Calculated properties

* cubic ReMn₃₁N₃₂ (Pm3̄m): r2SCAN volume of the conventional unit cell (64 atoms) 591.4 Å³
* orthorhombic Co₃MoW₂ (Pmm2): PET-OMAD-S (machine-learned potential) volume of the conventional unit cell (Z = 1) 77.01 Å³, volume per atom 12.83 Å³
* orthorhombic InZn₄Pt₆Na (Cmmm): r2SCAN volume of the conventional unit cell 361.7 Å³, number of formula units Z 2
* monoclinic ordered In₀.₅Ga₁.₅O₃ (Cm): LDA volume of the conventional unit cell (20 atoms) 224.1 Å³